First-principles data

Hf3Pt3Sb4 (space group I-43d, #220); r2SCAN; unit-cell volume (Z = 4) 831.2 Å³; volume per atom 20.78 Å³
Sb2PTe3I3 (space group P31m, #157); rev-vdW-DF2; unit-cell volume 310.8 Å³; number of formula units Z 1